DFT results

Formula; Space group; Functional; Result
MgNiGe; Pnma; r²SCAN; "imaginary part of the dielectric constant due to interband transitions at 3 eV 9.9; imaginary part of the dielectric constant due to interband transitions at 5 eV 7.0"
ScMg2Pd2; C2/m; r²SCAN; "imaginary part of the dielectric constant due to interband transitions at 0.5 eV 30; imaginary part of the dielectric constant due to interband transitions at 0.75 eV 37; imaginary part of the dielectric constant due to interband transitions at 1 eV 42; imaginary part of the dielectric constant due to interband transitions at 1.25 eV 35; imaginary part of the dielectric constant due to interband transitions at 1.5 eV 27; imaginary part of the dielectric constant due to interband transitions at 2 eV 14"
LaRhAgSn2; P4/nmm; r²SCAN; "imaginary part of the dielectric constant due to interband transitions at 3 eV 8.9; imaginary part of the dielectric constant due to interband transitions at 5 eV 7.5"
V2AuGa; P4/nmm; r²SCAN; "imaginary part of the dielectric constant due to interband transitions at 0.5 eV 25; imaginary part of the dielectric constant due to interband transitions at 0.75 eV 19; imaginary part of the dielectric constant due to interband transitions at 1 eV 22; imaginary part of the dielectric constant due to interband transitions at 1.25 eV 30; imaginary part of the dielectric constant due to interband transitions at 1.5 eV 27; imaginary part of the dielectric constant due to interband transitions at 2 eV 22"
La3Ni6Ga2; Im-3m; r²SCAN; "imaginary part of the dielectric constant due to interband transitions at 0.5 eV 82; imaginary part of the dielectric constant due to interband transitions at 0.75 eV 63; imaginary part of the dielectric constant due to interband transitions at 1 eV 41; imaginary part of the dielectric constant due to interband transitions at 1.25 eV 33; imaginary part of the dielectric constant due to interband transitions at 1.5 eV 37; imaginary part of the dielectric constant due to interband transitions at 2 eV 24"
Ti4InSiN2; P-6m2; r²SCAN; "imaginary part of the dielectric constant due to interband transitions at 3 eV 13; imaginary part of the dielectric constant due to interband transitions at 5 eV 11"
Zr3Ir4Ge2Si2; Immm; r²SCAN; "imaginary part of the dielectric constant due to interband transitions at 3 eV 14; imaginary part of the dielectric constant due to interband transitions at 5 eV 11"
Ba2PdAuBi2; P-6m2; r²SCAN+rVV10; "imaginary part of the dielectric constant due to interband transitions at 3 eV 8.5; imaginary part of the dielectric constant due to interband transitions at 5 eV 5.9"
FeNi3Al4; P4/mmm; r²SCAN; "imaginary part of the dielectric constant due to interband transitions at 3 eV 11; imaginary part of the dielectric constant due to interband transitions at 5 eV 9.0"
CaRuSi3; I4mm; r²SCAN; "imaginary part of the dielectric constant due to interband transitions at 0.5 eV 93; imaginary part of the dielectric constant due to interband transitions at 0.75 eV 69; imaginary part of the dielectric constant due to interband transitions at 1 eV 37; imaginary part of the dielectric constant due to interband transitions at 1.25 eV 26; imaginary part of the dielectric constant due to interband transitions at 1.5 eV 26; imaginary part of the dielectric constant due to interband transitions at 2 eV 17"
Ba2Ca6Ir; Fm-3m; r²SCAN; "imaginary part of the dielectric constant due to interband transitions at 3 eV 4.2; imaginary part of the dielectric constant due to interband transitions at 5 eV 2.9"
SrNi2Rh; R-3m; r²SCAN; "imaginary part of the dielectric constant due to interband transitions at 0.5 eV 31; imaginary part of the dielectric constant due to interband transitions at 0.75 eV 30; imaginary part of the dielectric constant due to interband transitions at 1 eV 57; imaginary part of the dielectric constant due to interband transitions at 1.25 eV 42; imaginary part of the dielectric constant due to interband transitions at 1.5 eV 24; imaginary part of the dielectric constant due to interband transitions at 2 eV 14"
NbCuIn2; P4/mmm; r²SCAN; "imaginary part of the dielectric constant due to interband transitions at 0.5 eV 18; imaginary part of the dielectric constant due to interband transitions at 0.75 eV 12; imaginary part of the dielectric constant due to interband transitions at 1 eV 11; imaginary part of the dielectric constant due to interband transitions at 1.25 eV 11; imaginary part of the dielectric constant due to interband transitions at 1.5 eV 15; imaginary part of the dielectric constant due to interband transitions at 2 eV 16"
Zr6CN; P-31c; r²SCAN; "imaginary part of the dielectric constant due to interband transitions at 3 eV 11; imaginary part of the dielectric constant due to interband transitions at 5 eV 8.4"
Ta4BAs; P4/mcc; r²SCAN; "imaginary part of the dielectric constant due to interband transitions at 0.5 eV 75; imaginary part of the dielectric constant due to interband transitions at 0.75 eV 54; imaginary part of the dielectric constant due to interband transitions at 1 eV 44; imaginary part of the dielectric constant due to interband transitions at 1.25 eV 32; imaginary part of the dielectric constant due to interband transitions at 1.5 eV 29; imaginary part of the dielectric constant due to interband transitions at 2 eV 24"
EuOsRhSi2; I-4m2; r²SCAN; "imaginary part of the dielectric constant due to interband transitions at 3 eV 10; imaginary part of the dielectric constant due to interband transitions at 5 eV 6.9"